First-principles data

Task: estimate the DFT (r2SCAN) result for HfIr6Zn5 (space group Cmmm, #65).
Answer: Vzz at the Hf nucleus 1.45 ×10²¹ V/m², Hf quadrupolar coupling constant CQ (absolute value) 118 MHz and highest Hf NQR frequency 25.0 MHz

Q: What does DFT (r2SCAN) give for CaAg2P4O12 (space group P4/nbm, #125)?
A: The Vzz at the Ag nucleus is 9.36 ×10²¹ V/m², the (Vxx − Vyy)/Vzz at the Ag site is 0.49, the Vzz at the Ca nucleus is 0.074 ×10²¹ V/m², the (Vxx − Vyy)/Vzz at the Ca site is 0.00, the Ca quadrupolar coupling constant CQ (absolute value) is 0.073 MHz and the highest Ca NQR frequency is 0.016 MHz.